CuPdCaSi$_{2}$ (I$\bar{4}$m2, no. 119) by DFT (r2SCAN) -> permittivity at 633 nm (ε1) -7.8, permittivity at 633 nm (ε2) 10
CdLi$_{2}$I$_{4}$ (P$\bar{4}$2m, no. 111) by hybrid DFT (HSE06) -> theoretical band gap 3.64 eV
C$_{8}$H$_{6}$ClFO$_{3}$ (P2$_{1}$, no. 4) by r²SCAN+rVV10 -> volume 10.6 Å³ per atom
Ag$_{2}$CaSe$_{2}$ (P$\bar{3}$m1, no. 164) by DFT (r2SCAN) -> highest phonon frequency 234 cm-1, highest longitudinal phonon frequency at gamma 232 cm-1, mean phonon frequency 111 cm-1, Debye temperature of the mean phonon frequency 213 K, widest phonon gap 0 cm-1, zero point energy 20.7 meV/atom
Gd$_{2}$CaO$_{4}$ (Fd$\bar{3}$m, no. 227) by DFT (r2SCAN) -> rms displacement along one axis at 298 K (Ca) 0.081 Å, rms displacement along one axis at 298 K (Gd) 0.073 Å, rms displacement along one axis at 298 K (O) 0.083 Å
Eu$_{2}$GeSe$_{4}$ (P2$_{1}$, no. 4) by r²SCAN+rVV10 -> nearest neighbours (Ge–Se) 2.36 Å, nearest neighbours (Eu–Se) 3.07 Å
HoCa$_{3}$Sb$_{3}$ (Cc, no. 9) by r²SCAN+rVV10 -> volume 29.1 Å³ per atom
Mo$_{4}$VTa$_{3}$ (P4/mmm, no. 123) by DFT (r2SCAN) -> states at the Fermi level 0.65 per eV per atom